Ca11AlSb9 (space group Iba2) / r2SCAN+rVV10 / unit-cell volume 2451 Å³ / number of atoms in the cell 84
AgMnTiS4 (space group Imma) / MACE-MPA-0 (machine-learned potential) / unit-cell volume (28 atoms) 554.7 Å³ / volume per atom 19.81 Å³